Calculated properties

Ho3S8Tl3U [R-3m] was studied in r²SCAN+rVV10 shifted to the HSE06 gap (remark: 4f levels left out), where its theoretical energy difference ΔE (absorption onset minus band gap) equals 0.23 eV, its direct absorption onset at α = 10 μm⁻¹ equals 4.34 eV, its α at 589 nm (direct transitions only) equals 0.00 per μm and its maximum theoretical PV efficiency for a 0.5-micrometer-thick absorber (direct absorption only) equals 7.1 %.

CrLaO6Sn [P-31c] was studied in r²SCAN+U shifted to the HSE06 gap, where its theoretical energy difference ΔE (absorption onset minus band gap) equals 0.03 eV, its direct absorption onset at α = 10 μm⁻¹ equals 2.13 eV, its α at 589 nm (direct transitions only) equals 4.0 per μm and its maximum theoretical PV efficiency for a 0.5-micrometer-thick absorber (direct absorption only) equals 20.3 %.

Ba4GeSi [R-3m] was studied in r²SCAN shifted to the HSE06 gap, where its theoretical energy difference ΔE (absorption onset minus band gap) equals 0.01 eV, its direct absorption onset at α = 10 μm⁻¹ equals 0.70 eV, its α at 589 nm (direct transitions only) equals 42 per μm and its maximum theoretical PV efficiency for a 0.5-micrometer-thick absorber (direct absorption only) equals 8.2 %.

Within r²SCAN shifted to the HSE06 gap with spin–orbit coupling, AcBi2KLi2 [P-3m1] is found to have a theoretical energy difference ΔE (absorption onset minus band gap) of 0.50 eV, a direct absorption onset at α = 10 μm⁻¹ of 1.26 eV, an α at 589 nm (direct transitions only) of 32 per μm and a maximum theoretical PV efficiency for a 0.5-micrometer-thick absorber (direct absorption only) of 10.7 %.

Within r²SCAN+rVV10 shifted to the HSE06 gap, CsKMg2P2 [P4mm] is found to have a theoretical energy difference ΔE (absorption onset minus band gap) of 0.13 eV, a direct absorption onset at α = 10 μm⁻¹ of 3.10 eV, an α at 589 nm (direct transitions only) of 0.00 per μm and a maximum theoretical PV efficiency for a 0.5-micrometer-thick absorber (direct absorption only) of 13.3 %.

Within r²SCAN+rVV10 shifted to the HSE06 gap, K2PtSSe [Imm2] is found to have a theoretical energy difference ΔE (absorption onset minus band gap) of 0.81 eV, a direct absorption onset at α = 10 μm⁻¹ of 3.28 eV, an α at 589 nm (direct transitions only) of 0.00 per μm and a maximum theoretical PV efficiency for a 0.5-micrometer-thick absorber (direct absorption only) of 3.8 %.

C30H16N4 [P-1] was studied in r²SCAN+rVV10 shifted to the HSE06 gap, where its theoretical energy difference ΔE (absorption onset minus band gap) equals 0.06 eV, its direct absorption onset at α = 10 μm⁻¹ equals 1.93 eV and its maximum theoretical PV efficiency for a 0.5-micrometer-thick absorber (direct absorption only) equals 24.4 %.

Within r²SCAN+rVV10 shifted to the HSE06 gap, LiHgUCl6 [P312] is found to have a theoretical energy difference ΔE (absorption onset minus band gap) of 0.00 eV, a direct absorption onset at α = 10 μm⁻¹ of 1.65 eV, an α at 589 nm (direct transitions only) of 0.17 per μm and a maximum theoretical PV efficiency for a 0.5-micrometer-thick absorber (direct absorption only) of 20.3 %.

Within r²SCAN shifted to the HSE06 gap, Ba2CaIn2O6 [I4/mmm] is found to have a theoretical energy difference ΔE (absorption onset minus band gap) of 0.89 eV, a direct absorption onset at α = 10 μm⁻¹ of 5.29 eV, an α at 589 nm (direct transitions only) of 0.00 per μm and a maximum theoretical PV efficiency for a 0.5-micrometer-thick absorber (direct absorption only) of 2.0 %.

Within r²SCAN+rVV10 shifted to the HSE06 gap, Bi2KMg2Rb [P4mm] is found to have a theoretical energy difference ΔE (absorption onset minus band gap) of 0.12 eV, a direct absorption onset at α = 10 μm⁻¹ of 2.23 eV, an α at 589 nm (direct transitions only) of 7.5 per μm and a maximum theoretical PV efficiency for a 0.5-micrometer-thick absorber (direct absorption only) of 26.9 %.

Cl6GdMn [C2] was studied in r²SCAN+U+rVV10 shifted to the HSE06 gap, where its theoretical energy difference ΔE (absorption onset minus band gap) equals 0.18 eV, its direct absorption onset at α = 10 μm⁻¹ equals 2.66 eV, its α at 589 nm (direct transitions only) equals 0.00 per μm and its maximum theoretical PV efficiency for a 0.5-micrometer-thick absorber (direct absorption only) equals 18.0 %.

Cs3N3Tc [C2/m] was studied in r²SCAN+rVV10 shifted to the HSE06 gap, where its theoretical energy difference ΔE (absorption onset minus band gap) equals 0.48 eV, its direct absorption onset at α = 10 μm⁻¹ equals 2.95 eV, its α at 589 nm (direct transitions only) equals 0.34 per μm and its maximum theoretical PV efficiency for a 0.5-micrometer-thick absorber (direct absorption only) equals 14.2 %.

Within r²SCAN+rVV10 shifted to the HSE06 gap, BrGeLaMg [R-3m] is found to have a theoretical energy difference ΔE (absorption onset minus band gap) of 0.28 eV, a direct absorption onset at α = 10 μm⁻¹ of 1.98 eV, an α at 589 nm (direct transitions only) of 19 per μm and a maximum theoretical PV efficiency for a 0.5-micrometer-thick absorber (direct absorption only) of 24.0 %.

Within r²SCAN shifted to the HSE06 gap, AlS4ScZn [Imma] is found to have a theoretical energy difference ΔE (absorption onset minus band gap) of 0.58 eV, a direct absorption onset at α = 10 μm⁻¹ of 3.53 eV, an α at 589 nm (direct transitions only) of 0.00 per μm and a maximum theoretical PV efficiency for a 0.5-micrometer-thick absorber (direct absorption only) of 9.3 %.

C17H13NOS2 [P-1] was studied in r²SCAN+rVV10 shifted to the HSE06 gap, where its theoretical energy difference ΔE (absorption onset minus band gap) equals 0.14 eV, its direct absorption onset at α = 10 μm⁻¹ equals 2.65 eV, its α at 589 nm (direct transitions only) equals 0.00 per μm and its maximum theoretical PV efficiency for a 0.5-micrometer-thick absorber (direct absorption only) equals 9.4 %.

Within r²SCAN+rVV10 shifted to the HSE06 gap, Ge2Se5Tl2 [C2/c] is found to have a theoretical energy difference ΔE (absorption onset minus band gap) of 0.18 eV, a direct absorption onset at α = 10 μm⁻¹ of 2.60 eV, an α at 589 nm (direct transitions only) of 0.00 per μm and a maximum theoretical PV efficiency for a 0.5-micrometer-thick absorber (direct absorption only) of 15.1 %.

Within r²SCAN shifted to the HSE06 gap, P4SiSnZn2 [I-4] is found to have a theoretical energy difference ΔE (absorption onset minus band gap) of 0.48 eV, a direct absorption onset at α = 10 μm⁻¹ of 2.92 eV, an α at 589 nm (direct transitions only) of 0.00 per μm and a maximum theoretical PV efficiency for a 0.5-micrometer-thick absorber (direct absorption only) of 11.9 %.

Within r²SCAN shifted to the HSE06 gap, H4NiSr2 [Pmmn] is found to have a theoretical energy difference ΔE (absorption onset minus band gap) of 0.10 eV, a direct absorption onset at α = 10 μm⁻¹ of 1.93 eV, an α at 589 nm (direct transitions only) of 13 per μm and a maximum theoretical PV efficiency for a 0.5-micrometer-thick absorber (direct absorption only) of 28.0 %.

Cl8Co2CsRb [P-1] was studied in r²SCAN+U+rVV10 shifted to the HSE06 gap, where its theoretical energy difference ΔE (absorption onset minus band gap) equals 0.04 eV, its direct absorption onset at α = 10 μm⁻¹ equals 2.95 eV, its α at 589 nm (direct transitions only) equals 0.00 per μm and its maximum theoretical PV efficiency for a 0.5-micrometer-thick absorber (direct absorption only) equals 9.3 %.

Au2Cs3KO [Immm] was studied in r²SCAN shifted to the HSE06 gap, where its theoretical energy difference ΔE (absorption onset minus band gap) equals 0.68 eV, its direct absorption onset at α = 10 μm⁻¹ equals 3.30 eV, its α at 589 nm (direct transitions only) equals 2.1 per μm and its maximum theoretical PV efficiency for a 0.5-micrometer-thick absorber (direct absorption only) equals 15.2 %.

Sr8AuSb5 [I-4] was studied in r²SCAN shifted to the HSE06 gap with spin–orbit coupling, where its theoretical energy difference ΔE (absorption onset minus band gap) equals 0.14 eV, its direct absorption onset at α = 10 μm⁻¹ equals 1.49 eV, its α at 589 nm (direct transitions only) equals 28 per μm and its maximum theoretical PV efficiency for a 0.5-micrometer-thick absorber (direct absorption only) equals 26.3 %.

ZrTeSe4 [C2/m] was studied in r²SCAN+rVV10 shifted to the HSE06 gap, where its theoretical energy difference ΔE (absorption onset minus band gap) equals 0.28 eV, its direct absorption onset at α = 10 μm⁻¹ equals 1.51 eV, its α at 589 nm (direct transitions only) equals 55 per μm and its maximum theoretical PV efficiency for a 0.5-micrometer-thick absorber (direct absorption only) equals 25.8 %.

Within r²SCAN shifted to the HSE06 gap, AuCuS3Se [P21/m] is found to have a theoretical energy difference ΔE (absorption onset minus band gap) of 0.65 eV, a direct absorption onset at α = 10 μm⁻¹ of 1.78 eV, an α at 589 nm (direct transitions only) of 29 per μm and a maximum theoretical PV efficiency for a 0.5-micrometer-thick absorber (direct absorption only) of 15.1 %.

NaAgMnCl6 [C2] was studied in r²SCAN+U+rVV10 shifted to the HSE06 gap, where its theoretical energy difference ΔE (absorption onset minus band gap) equals 0.00 eV, its direct absorption onset at α = 10 μm⁻¹ equals 1.67 eV, its α at 589 nm (direct transitions only) equals 2.7 per μm and its maximum theoretical PV efficiency for a 0.5-micrometer-thick absorber (direct absorption only) equals 31.0 %.